Simulation summary

* CaB2SiS6 [P1]: DFT (PBEsol) ΔE<sub>f</sub> -0.86 eV/atom
* GaIn<sub>4</sub>RhY [P4/mmm]: r2SCAN meta-GGA interband ε<sub>2</sub> at 3 eV 13, interband ε<sub>2</sub> at 5 eV 6.6
* CdGaSbTe [R3m]: HSE06+SOC intrinsic σ/τ at 300 K 0.00020 ×10¹⁸ per Ω m s, intrinsic σ/τ at 600 K 0.034 ×10¹⁸ per Ω m s, intrinsic σ/τ at 900 K 0.24 ×10¹⁸ per Ω m s
* ZrGa [Cmcm]: r2SCAN meta-GGA L* 70, a* value 6, CIELAB b* -1, CIELAB chroma C* 6
* SrTl<sub>2</sub>F<sub>4</sub> [I4/mmm]: HSE06 with spin-orbit coupling where it matters, averaged at 300 K, over all directions average hole effective mass (HSE06) 1.71 m₀
* NbHfK<sub>2</sub>O<sub>6</sub> [Fm-3m]: HSE06 hybrid DFT computed electronic band gap 0.00 eV
* Pt4Co4Ge [I4/mmm]: DFT-LDA bulk elastic modulus 246 GPa
* Ir<sub>3</sub>NpB<sub>2</sub> [P6/mmm], recoil-free γ-ray resonance absorption by neptunium-237: r2SCAN meta-GGA Np isomer shift δ (vs. NpAl<sub>2</sub>) 6 mm/s
* Mo6CdS8 [R-3], O substituting for S (next to 1 Cd and 3 Mo), 1 in 16: DFT (PBEsol) substitution energy E<sub>sub</sub> -0.78 eV
* rhombohedral AlF<sub>3</sub>: r2SCAN meta-GGA density 3.24 g/cm^3, signed distance to the hull of all other phases (positive above) -3833 meV/atom, crystal binding energy relative to isolated atoms 5.43 eV/atom [lab value: density 3.1 g/cm³ (trigonal), cohesive energy 2067.5 kJ/mol, or 5.3571 eV per atom (298 K, standard enthalpy of atomisation)]
* Na<sub>3</sub>AsS<sub>3</sub> [P2<sub>1</sub>3], fluorine dopant on a sulfur site, Δμ at the growth limit of lowest defect ΔH<sub>f</sub>: r2SCAN with HSE06 band edges midgap formation energy 1.34 eV
* CoMnCrSi [F-43m]: r2SCAN meta-GGA total magnetic moment per atom 0.50 μ_B/atom
* AgGdCaS<sub>3</sub> [C2/m]: HSE06 hybrid DFT computed electronic band gap 1.56 eV
* NbAu [Cmme], (100) surface, 7.2 Å film: MS-PBEl (remark: doubtful: it includes the strain energy of another functional's geometry) surface formation energy 1.85 J m-2
* Ca5PuN4 [C2/m]: r2SCAN meta-GGA ΔE<sub>f</sub> -1.07 eV/atom
* AlYLa [P-6m2]: r2SCAN meta-GGA minimum yttrium–aluminum bond distance d<sub>min</sub> 3.13 Å, nearest-neighbour spacing d(La–La) 3.19 Å